Simulation summary

## In3Se2 (R-3m)
r²SCAN results
volume of the unit cell (hexagonal axes, Z = 3): 404.8 Å³

## NdPtSb (P6_3mc)
r²SCAN results
unit cell volume (6 atoms): 146.5 Å³

## Hf5CN4 (R-3m)
PET-MAD-S 1.6 (machine-learned potential) results
unit-cell volume (hexagonal axes): 354.5 Å³
number of formula units Z: 3

## Na3GaGeO5 (Pna2_1)
r2SCANh results
volume of the unit cell (Z = 4): 536.4 Å³